DFT results

- Ca4SbPO (space group I4mm): r²SCAN K0 56 GPa
- ZnRbP (space group P-6m2): DFT-LDA E_form -0.45 eV per atom
- inverse perovskite PbYb3O: r²SCAN E_form -1.71 eV per atom
- SnO (space group P4/nmm), Cr migration by the interstitial mechanism, tetragonal, charge +1, unpaired electrons: 3: r²SCAN (remark: If the spin changes on the way, to 5 unpaired electrons, the barrier in r2SCAN could be as low as 1.24 eV; If the spin changes on the way, to 5 unpaired electrons, the barrier in HSE06 could be as low as 1.06 eV) 2D migration barrier in the (0 0 1) plane 1.86 eV
- Al3ScC3 (space group P63/mmc), Al-on-Sc antisite defect (AlSc), in the growth that favours it most: r2SCAN with HSE06 band edges formation energy with the Fermi level at midgap 0.86 eV
- BeSnCl4 (space group Pmn21), 119Sn Mössbauer spectrum: r2SCAN+rVV10 isomer shift (IS) at the Sn site relative to CaSnO3 or SnO2 4.13 mm/s, electric quadrupole splitting at the tin nucleus -0.72 mm/s, Vzz at the Sn nucleus 8.52 ×10²¹ V/m², Sn-site field-gradient asymmetry parameter 0.37
- m-HfO2, Zr–vacancy complex (ZrHf–VHf): HSE (remark: Zr_Hf–v_Hf(-4) may not be converged) net spin moment at charge -4 0 Bohr magnetons
- DyCuAs2 (space group P4/nmm): r²SCAN Vzz at the Cu nucleus 0.97 ×10²¹ V/m², Cu-site field-gradient asymmetry parameter 0.00, magnitude of CQ(Cu) 5.14 MHz, maximum copper nuclear quadrupole resonance (NQR) frequency 2.57 MHz
- TaHf2C3 (space group P-3m1): rev-vdW-DF2 cell volume per atom 11.9 Å³ per atom
- Hf4NiS8 (space group C2/m): HSE magnitude of the largest Ni magnetic moment within atomic spheres 0.96 Bohr magnetons
- In3Ir2Ba2 (space group C2/m): r²SCAN ratio of absorption cross-section to particle volume for a small sphere suspended in water at wavelengths of 400 to 700 nm 17 μm²/μm³, ratio of absorption cross-section to particle volume for a small sphere suspended in water at wavelengths of 700 to 1350 nm 6.6 μm²/μm³
- Mg2MnHfO6 (space group R3): r2SCAN+U mass-specific isochoric heat capacity at 298 K 0.487 J/(g K)
- InPd2Pu2 (space group P4/mbm): r²SCAN magnitude of CQ(In) 142 MHz, maximum indium nuclear quadrupole resonance (NQR) frequency 23.4 MHz
- RhCu2F6 (space group Pnnm), at 300 K: r²SCAN cutoff frequency for 50% of the phonon heat transport in 100 nm grains 52 cm⁻¹, cutoff frequency for 90% of the phonon heat transport in 100 nm grains 132 cm⁻¹
- OsRuGd2P2O2 (space group P-4m2), gadolinium-155 Mössbauer spectra: r²SCAN Gd isomer shift relative to the SmPd3 source 0.53 mm/s, Gd quadrupole coupling constant 4.22 mm/s, Vzz at the Gd nucleus 9.59 ×10²¹ V/m², Gd-site field-gradient asymmetry parameter 0.05
- Ag16Ca6N (space group Im-3m), neutral vacant Ag site (VAg) (12-fold site), 46-atom cell: r²SCAN density of states N(E) averaged over approximately EF ± 0.4 eV 0.361 states/eV per atom
- BaSr2PbCl8 (space group Pmmm): r2SCAN+rVV10 me* 1.30 m₀
- amorphous Zr0.3333O0.6667, Ba on the Zr site (BaZr): HSE (remark: this method missed its lab check; a learned potential made the glass) σ[ε_vert(-1→-2) − E_VBM] over sites 0.32 eV
- amorphous Hf0.64Al0.36OxNy (N/(N+O) = 0.48): r2SCAN+rVV10 (remark: a learned potential made the glass) ρ 8.088 g cm⁻³, E-modulus 169.631 GPa, cation coordination number (mean) 5.295, average bond distance 2.051 Å, formation energy relative to the pure elements -2.558 eV per atom
- B2S2O9 (space group C2): r2SCAN+rVV10 K0 42 GPa
- Mn3Cm2Sb3O14 (space group C2/m): r2SCAN+U mean atoms-in-molecules (AIM) charge on Mn 1.67 e, Bader partial charge averaged over Cm sites 2.16 e, mean atoms-in-molecules (AIM) charge on Sb 3.10 e, mean atoms-in-molecules (AIM) charge on O -1.33 e
- LiVSe2 (space group R3m), +1.5% biaxial strain in the (0001) plane: DFT-LDA cell volume per atom 16.2 Å³ per atom
- Fm-3m PrH2(111) on Fm-3m K2Te(111): r2SCAN+rVV10 shortest interatomic distance across the interface 2.51 Å, interface dipole 1.82 eV
- CaMg2BN3 (space group P63/mmc), -1.5% biaxial strain in the (0001) plane: HSE computed E_gap 0.87 eV
- FeMoNb6 (space group I4/mmm): r²SCAN maximum spin moment within an atomic sphere 2.14 Bohr magnetons
- Sc4CNS2 (space group P-3m1): r²SCAN Im ε_inter at ħω = 3 eV 6.9, Im ε_inter at ħω = 5 eV 7.0
- beta1-Cu3Al (space group Fm-3m), -0.5% uniaxial strain along [111]: r²SCAN density of states N(E) averaged over approximately EF ± 0.2 eV 0.253 states/eV per atom, average band velocity magnitude at EF 12.30 10⁵ m/s, strain-induced change in total energy 0.330 meV atom⁻¹, axial stress under uniaxial loading (tensile positive) -1.487 GPa
- SnAlCu2Se4 (space group I-42m): r²SCAN density of states at the Fermi level with spin-orbit coupling 0.33 per eV per atom
- SnGe5P6 (space group Cm): SCAN+rVV10 density of states N(E) averaged over approximately EF ± 0.4 eV 0.056 states/eV per atom
- Al2Gd2Si3O12 (space group I41/acd): r²SCAN mass density 5.16 g cm⁻³, crystal binding energy relative to isolated atoms 6.61 eV per atom
- orthorhombic CrB(010)/hexagonal Ru(10-10): r2SCAN+rVV10 W_sep 5.75 J m-2, shortest interatomic distance across the interface 2.02 Å, Φ(CrB) − Φ(Ru) 0.209 eV
- Y2CaO4 (space group Cmcm), H interstitial (H_{i}): r2SCAN with HSE06 band edges (1+/1-) charge transition level above the VBM 3.86 eV, (1+/1-) charge transition level below the CBM 0.86 eV